ThIBr [P21/m, No. 11] by r2SCAN+rVV10 → cohesion energy 4.53 eV atom⁻¹, density ρ 7.36 g/cm3
K2BiSbO4 [C2, No. 5] by AFQMC → cohesion energy 3.836 eV atom⁻¹
PdSe2I6 [P-1, No. 2] by r2SCAN+rVV10 → cohesion energy 2.14 eV atom⁻¹, density ρ 5.25 g/cm3, formation energy E_f calculated with spin–orbit coupling (SOC) -0.078 eV atom⁻¹
CrNi5Pt2 [Pbam, No. 55] by r²SCAN → cohesion energy 4.87 eV atom⁻¹, E_coh with spin-orbit coupling 4.68 eV atom⁻¹
Ba3Ca2Au2 [C2/m, No. 12] by r²SCAN → cohesion energy 2.93 eV atom⁻¹, density ρ 5.22 g/cm3, formation energy E_f calculated with spin–orbit coupling (SOC) -0.490 eV atom⁻¹
Eu3(BO3)2 [C2/c, No. 15] by r²SCAN → cohesion energy 6.32 eV atom⁻¹, density ρ 6.43 g/cm3; vs experiment: Eu3(BO3)2 (rhombohedral, R-3c): density = 6.31 g/cm³ (single crystal)
Cs3Ac2NpTe6 [C2/m, No. 12] by r2SCAN+rVV10 → cohesion energy 4.16 eV atom⁻¹, density ρ 5.82 g/cm3, formation energy E_f calculated with spin–orbit coupling (SOC) -1.624 eV atom⁻¹
Cs4CaF5 [I4/m] by r²SCAN → cohesion energy 3.89 eV atom⁻¹, density ρ 3.82 g/cm3
SrLiAs [P-6m2] by AFQMC → cohesion energy 3.154 eV atom⁻¹
AgPuI4 [P2/m, No. 10] by r2SCAN+rVV10 → cohesion energy 3.13 eV atom⁻¹, density ρ 6.25 g/cm3, formation energy E_f calculated with spin–orbit coupling (SOC) -0.982 eV atom⁻¹
BaSr4Ca2 [C2/m, No. 12] by r²SCAN → cohesion energy 1.88 eV atom⁻¹
BaLa2Ir [R3m, No. 160] by r²SCAN → cohesion energy 4.75 eV atom⁻¹, density ρ 6.18 g/cm3
Na3UGe2Se6 [C2/m, No. 12] by r2SCAN+rVV10 → cohesion energy 3.83 eV atom⁻¹, density ρ 5.28 g/cm3, formation energy E_f calculated with spin–orbit coupling (SOC) -1.025 eV atom⁻¹